At the r2SCAN level, rhombohedral Cu3 Sn1 [#166] shows a bandwidth of hyperbolic dispersion of 0.00 eV and a mean imaginary dielectric constant ε₂ due to interband transitions at wavelengths of 800 to 2500 nm of 64.

According to r2SCAN, MgSn4 [P21/c] has a bandwidth of hyperbolic dispersion of 0.00 eV and a mean imaginary dielectric constant ε₂ due to interband transitions at wavelengths of 800 to 2500 nm of 57.

At the r2SCAN level, rhombohedral Al7 Ca1 Cu2 La2 [#166] shows a bandwidth of hyperbolic dispersion of 0.00 eV and a mean imaginary dielectric constant ε₂ due to interband transitions at wavelengths of 800 to 2500 nm of 38.

According to r2SCAN, orthorhombic Cu3 Ni2 Sr1 [#63] has a bandwidth of hyperbolic dispersion of 0.00 eV and a mean imaginary dielectric constant ε₂ due to interband transitions at wavelengths of 800 to 2500 nm of 35.

According to r2SCAN, Ca2RhZn [Amm2] has a bandwidth of hyperbolic dispersion of 0.00 eV and a mean imaginary dielectric constant ε₂ due to interband transitions at wavelengths of 800 to 2500 nm of 30.

According to r2SCAN, orthorhombic Ni1 Sc1 Zn1 [#63] has a bandwidth of hyperbolic dispersion of 0.00 eV and a mean imaginary dielectric constant ε₂ due to interband transitions at wavelengths of 800 to 2500 nm of 30.

At the r2SCAN level, hexagonal Fe3 Ir1 Ti2 [#194] shows a bandwidth of hyperbolic dispersion of 0.00 eV and a mean imaginary dielectric constant ε₂ due to interband transitions at wavelengths of 800 to 2500 nm of 49.

According to r2SCAN, Zr10Bi7 [P-31m] has a bandwidth of hyperbolic dispersion of 0.00 eV and a mean imaginary dielectric constant ε₂ due to interband transitions at wavelengths of 800 to 2500 nm of 39.

According to r2SCAN, monoclinic Ir2 Sb2 Sr1 [#11] has a bandwidth of hyperbolic dispersion of 0.00 eV and a mean imaginary dielectric constant ε₂ due to interband transitions at wavelengths of 800 to 2500 nm of 33.

According to r2SCAN, orthorhombic ordered Ta0.0625Nb0.9375 [#65] has a bandwidth of hyperbolic dispersion of 0.00 eV and a mean imaginary dielectric constant ε₂ due to interband transitions at wavelengths of 800 to 2500 nm of 9.7.

At the r2SCAN level, orthorhombic Ca1 Pd4 Zn2 [#69] shows a bandwidth of hyperbolic dispersion of 0.00 eV and a mean imaginary dielectric constant ε₂ due to interband transitions at wavelengths of 800 to 2500 nm of 34.

According to r2SCAN, Ruddlesden–Popper Sr4Ru3O10 [#64] has a bandwidth of hyperbolic dispersion of 0.19 eV and a mean imaginary dielectric constant ε₂ due to interband transitions at wavelengths of 800 to 2500 nm of 6.0.

According to r2SCAN, hexagonal Au3 Pt2 Sc3 [#189] has a bandwidth of hyperbolic dispersion of 0.00 eV and a mean imaginary dielectric constant ε₂ due to interband transitions at wavelengths of 800 to 2500 nm of 39.

At the r2SCAN level, orthorhombic Ba1 Ni5 Si3 [#63] shows a bandwidth of hyperbolic dispersion of 0.00 eV and a mean imaginary dielectric constant ε₂ due to interband transitions at wavelengths of 800 to 2500 nm of 38.

At the r2SCAN level, monoclinic Ni6 Ti1 Zn5 [#10] shows a bandwidth of hyperbolic dispersion of 0.00 eV and a mean imaginary dielectric constant ε₂ due to interband transitions at wavelengths of 800 to 2500 nm of 41.

At the r2SCAN level, orthorhombic Al1 Au1 Y1 [#62] shows a bandwidth of hyperbolic dispersion of 0.00 eV and a mean imaginary dielectric constant ε₂ due to interband transitions at wavelengths of 800 to 2500 nm of 31.

At the r2SCAN level, tetragonal Al1 Au1 Pt2 [#123] shows a bandwidth of hyperbolic dispersion of 0.00 eV and a mean imaginary dielectric constant ε₂ due to interband transitions at wavelengths of 800 to 2500 nm of 31.

According to r2SCAN, tetragonal ordered Mg0.8Zn0.2Rh [#123] has a bandwidth of hyperbolic dispersion of 0.00 eV and a mean imaginary dielectric constant ε₂ due to interband transitions at wavelengths of 800 to 2500 nm of 17.

At the r2SCAN level, monoclinic Ca2 Ir2 La3 [#12] shows a bandwidth of hyperbolic dispersion of 0.00 eV and a mean imaginary dielectric constant ε₂ due to interband transitions at wavelengths of 800 to 2500 nm of 35.

According to r2SCAN, orthorhombic Co1 Fe1 Ta1 [#74] has a bandwidth of hyperbolic dispersion of 0.00 eV and a mean imaginary dielectric constant ε₂ due to interband transitions at wavelengths of 800 to 2500 nm of 53.

According to r2SCAN, monoclinic Hf4 Ni2 S1 [#12] has a bandwidth of hyperbolic dispersion of 0.00 eV and a mean imaginary dielectric constant ε₂ due to interband transitions at wavelengths of 800 to 2500 nm of 35.

According to r2SCAN, monoclinic Au2 Ca2 Zn3 [#12] has a bandwidth of hyperbolic dispersion of 0.00 eV and a mean imaginary dielectric constant ε₂ due to interband transitions at wavelengths of 800 to 2500 nm of 47.

At the r2SCAN level, La4Ag [I4/mmm] shows a bandwidth of hyperbolic dispersion of 0.00 eV and a mean imaginary dielectric constant ε₂ due to interband transitions at wavelengths of 800 to 2500 nm of 39.

According to r2SCAN, tetragonal Al5 Pd4 Ti1 [#123] has a bandwidth of hyperbolic dispersion of 0.00 eV and a mean imaginary dielectric constant ε₂ due to interband transitions at wavelengths of 800 to 2500 nm of 37.